{"formula": "TlBiO₃", "sg": "Pm3̄m", "xc": "LDA", "unit cell volume [Å³]": 76.07, "number of formula units Z": 1}
{"formula": "Cs2HOCl", "sg": "P21/m", "xc": "r2SCAN+rVV10", "unit cell volume (Z = 2) [Å³]": 273.0}
{"formula": "Pb₂Si₃C₃", "sg": "Pm", "xc": "r2SCAN+SOC", "unit cell volume (Z = 1) [Å³]": 132.4}
{"formula": "Ni₂ZnGe₂", "sg": "P3̄m1", "xc": "r2SCAN", "unit cell volume (Z = 1) [Å³]": 68.50, "volume per atom [Å³]": 13.70}
{"formula": "Zn2SiO4", "sg": "Cmmm", "xc": "CAM-B3LYP", "unit cell volume [Å³]": 135.5, "number of formula units Z": 2}
{"formula": "Zr₂MnCu", "sg": "I4/mmm", "xc": "MACE-MPA-0 (machine-learned potential)", "unit cell volume [Å³]": 138.4, "number of formula units Z": 2}
{"formula": "HgMnSeTe", "sg": "P3m1", "xc": "r2SCAN", "unit cell volume [Å³]": 246.0, "number of formula units Z": 2}
{"formula": "Ti₄AgInN₂", "sg": "P6̄m2", "xc": "optB88-vdW", "unit cell volume [Å³]": 112.5, "number of formula units Z": 1}
{"formula": "Sc₃HfZn₄", "sg": "P4/mmm", "xc": "r2SCAN", "unit cell volume [Å³]": 145.9, "number of formula units Z": 1}
{"formula": "Cu2HgGeSe3Te", "sg": "Cm", "xc": "PBEsol", "unit cell volume [Å³]": 385.8, "number of atoms in the cell": 16}
{"formula": "NaCoAs", "sg": "P4/nmm", "xc": "r2SCAN+rVV10", "unit cell volume (6 atoms) [Å³]": 102.9}
{"formula": "CdHgTe₂", "sg": "P3m1", "xc": "PBE", "unit cell volume [Å³]": 146.7, "number of formula units Z": 1}
{"formula": "Li₃Au(OH)₂", "sg": "Pmmn", "xc": "r2SCAN+D4", "unit cell volume (16 atoms) [Å³]": 190.6}
{"formula": "MgHgSe₂", "sg": "P4̄m2", "xc": "r2SCAN", "unit cell volume [Å³]": 111.3, "number of formula units Z": 1}
{"formula": "FeAl", "sg": "Pm-3m", "xc": "EAM (force field)", "unit cell volume [Å³]": 26.91, "number of formula units Z": 1}
{"formula": "ZrPd₅Au₂", "sg": "Pbam", "xc": "r2SCAN", "unit cell volume (16 atoms) [Å³]": 258.1}